Simulation summary

Compound & Symmetry & Method & Second-order elastic constant C$_{44}$ [GPa] & Second-order elastic constant C$_{55}$ [GPa] & Second-order elastic constant C$_{66}$ [GPa] & Second-order elastic constant C$_{15}$ [GPa] & Second-order elastic constant C$_{25}$ [GPa] & Second-order elastic constant C$_{35}$ [GPa] \\
\hline
CaLa$_{5}$Se$_{6}$ & C2/m, no. 12 & r2SCAN+rVV10 & 59.1 & 59.3 & 39.6 & -28.0 & 28.0 & -0.3 \\